DFT results

## Pd9CuGa2 (space group No. 123)
r²SCAN results
Pd–Cu nearest-neighbor distance: 2.72 Å
shortest Pd–Pd distance: 2.72 Å
Pd–Ga nearest-neighbor distance: 2.73 Å

## C18H12IN3O3 (space group P-1)
DD-PBE0+SOC results
computed direct gap Eg,dir: 4.136 eV